- trigonal ReVS3Se in P3m1: SCAN+rVV10 volume of the conventional unit cell (Z = 1) 105.3 Å³
- rhombohedral RbTlS in R3m: vdW-DF-C09 unit-cell volume (hexagonal axes) 299.9 Å³, number of atoms in the cell 9, volume per atom 33.32 Å³
- orthorhombic FeCo4 in Immm: PET-OMat-S (machine-learned potential) unit-cell volume (Z = 2) 110.5 Å³, volume per atom 11.05 Å³
- tetragonal LuSc5Ru4Al2 in I4/mmm: PET-OMAD-S (machine-learned potential) cell volume V (24 atoms) 413.8 Å³
- hexagonal Ta3V7C6 in P-62m: DFT (PBEsol) unit cell volume (Z = 1) 164.0 Å³
- hexagonal HfTaWB6 in P-6m2: r2SCAN meta-GGA unit-cell volume 82.80 Å³, number of atoms in the cell 9
- Co2Cu in P-3m1: MACE-MPA-0 (machine-learned potential) unit cell volume (Z = 4) 134.8 Å³
- tetragonal Cu2ScN2I in I-4m2: SevenNet-l3i5 (machine-learned potential) conventional cell volume 174.8 Å³, number of formula units Z 2
- tetragonal VTa in P4/nmm: revTPSS unit cell volume 61.83 Å³, number of formula units Z 2
- rhombohedral Hg5S4Te in R3m: HISS+SOC volume of the conventional unit cell (hexagonal axes) 805.2 Å³, number of formula units Z 3
- tetragonal Sr4Mn4SnGe3 in I4mm: DFT (PBEsol) (remark: not the ground state) unit-cell volume 566.6 Å³, number of formula units Z 2
- tetragonal AlNbO4 in P-4m2: SevenNet-l3i5 (machine-learned potential) volume of the conventional unit cell (6 atoms) 61.25 Å³